Computed values

In experiments on BaO (Fm-3m), the refractive index is 1.98 (at 589 nm, made by fusion). With r2SCAN with independent particles and HSE06's gap, at long wavelengths, we obtain for rock-salt BaO in Fm-3m a long-wave birefringence by independent particles of 0.000 and a long-wave refractive index by independent particles of 1.92.
Calculations on Hg2Mo2O7 in P-1 with r2SCAN with independent particles and HSE06's gap, at long wavelengths yield a long-wave birefringence by independent particles of 0.219 and a long-wave refractive index by independent particles of 2.30.
Calculations on KAuBr2 in I4/mcm, #140 with r2SCAN+rVV10 with independent particles and HSE06's gap, at long wavelengths yield a long-wave birefringence by independent particles of 0.279 and a long-wave refractive index by independent particles of 1.99.
Calculations on Ba2AgPI2 in P63/mmc, #194 with r2SCAN+rVV10 with independent particles and HSE06's gap, at long wavelengths yield a long-wave birefringence by independent particles of 0.257 and a long-wave refractive index by independent particles of 2.43.
With r2SCAN with independent particles and r2SCAN's gap, at long wavelengths, we obtain for BaAlSiH in P3m1, #156 a long-wave birefringence by independent particles of 0.306 and a long-wave refractive index by independent particles of 3.52.
With r2SCAN+rVV10 with independent particles and HSE06's gap, at long wavelengths, we obtain for ordered GeI0.5Cl1.5 in P21/m, #11 a long-wave birefringence by independent particles of 0.302 and a long-wave refractive index by independent particles of 2.27.
With r2SCAN+rVV10 with independent particles and HSE06's gap, at long wavelengths, we obtain for In2SnI4 in Cmmm, #65 a long-wave birefringence by independent particles of 0.029 and a long-wave refractive index by independent particles of 2.55.
With r2SCAN with independent particles and HSE06's gap, at long wavelengths, we obtain for K2ZrSe3 in C2/m, #12 a long-wave birefringence by independent particles of 0.156 and a long-wave refractive index by independent particles of 2.09.
Calculations on SiP2OF2 in P-1, #2 with r2SCAN+rVV10 with independent particles and HSE06's gap, at long wavelengths yield a long-wave birefringence by independent particles of 0.490 and a long-wave refractive index by independent particles of 2.33.
With r2SCAN with independent particles and HSE06's gap, at long wavelengths, we obtain for orthorhombic perovskite CdTiO3 in Pnma, #62 a long-wave birefringence by independent particles of 0.016 and a long-wave refractive index by independent particles of 2.36.
Calculations on Li2CaTeI2 in I4/mmm with r2SCAN+rVV10 with independent particles and HSE06's gap, at long wavelengths yield a long-wave birefringence by independent particles of 0.049 and a long-wave refractive index by independent particles of 2.13.
Calculations on SrAsH in R3m, #160 with r2SCAN with independent particles and r2SCAN's gap, at long wavelengths yield a long-wave birefringence by independent particles of 0.074 and a long-wave refractive index by independent particles of 2.57.
Measurements on SiC (P63mc) find a refractive index of 2.6686 (2H, at 500 nm). Measurements on SiC (moissanite, P63mc) find a size of the birefringence of 0.043 (synthetic). With r2SCAN+rVV10 with independent particles and HSE06's gap, at long wavelengths, we obtain for 2H-SiC in P63mc, #186 a long-wave birefringence by independent particles of 0.057 and a long-wave refractive index by independent particles of 2.50.
Calculations on Li2Ge3ON4 in Cm with r2SCAN+rVV10 with independent particles and HSE06's gap, at long wavelengths yield a long-wave birefringence by independent particles of 0.029 and a long-wave refractive index by independent particles of 2.07.
Calculations on NaAsTe2 in R-3m, #166 with r2SCAN+rVV10 with independent particles and G0W0's gap, at long wavelengths yield a long-wave birefringence by independent particles of 0.885 and a long-wave refractive index by independent particles of 4.23.
With r2SCAN with independent particles and G0W0's gap, at long wavelengths, we obtain for ordered SnTe0.5Se0.5 in Pmn21, #31 a long-wave birefringence by independent particles of 0.358 and a long-wave refractive index by independent particles of 4.06.
Calculations on Rb7NaZn2O6 in P-1, #2 with r2SCAN+rVV10 with independent particles and HSE06's gap, at long wavelengths yield a long-wave birefringence by independent particles of 0.050 and a long-wave refractive index by independent particles of 1.75.
Calculations on SnSbSF3 in Pm, #6 with r2SCAN with independent particles and HSE06's gap, at long wavelengths yield a long-wave birefringence by independent particles of 0.329 and a long-wave refractive index by independent particles of 2.07.
Calculations on Ba2Zn2As2O in P-4m2, #115 with r2SCAN with independent particles and r2SCAN's gap, at long wavelengths yield a long-wave birefringence by independent particles of 0.291 and a long-wave refractive index by independent particles of 3.09.
With r2SCAN with independent particles and HSE06's gap, at long wavelengths, we obtain for Ba8Ti3SiS16 in Cm, #8 a long-wave birefringence by independent particles of 0.011 and a long-wave refractive index by independent particles of 2.22.
With r2SCAN with independent particles and HSE06's gap, at long wavelengths, we obtain for K4ZrSe4 in P-43m, #215 a long-wave birefringence by independent particles of 0.000 and a long-wave refractive index by independent particles of 2.01.